Calculated properties

When TaCoCuAl (Pmm2) is calculated with SOGGA, the volume of the unit cell is 53.31 Å³ and the number of atoms in the cell is 4.
When TlMnGe2Br8 (P-1) is calculated with r²SCAN+U+rVV10, the volume of the unit cell (Z = 1) is 366.0 Å³.